Computed values

- In7AlAs2Sb6 [Pm]: r2SCAN formation energy -0.27 eV/atom
- rhombohedral RbDyS2(11-20) covered by monoclinic As2Te3(100), coincidence cell 2: r2SCAN+rVV10 with HSE06 band edges (remark: 4f levels left out) valence offset (film less substrate) 0.753 eV, conduction offset (film less substrate) -1.72 eV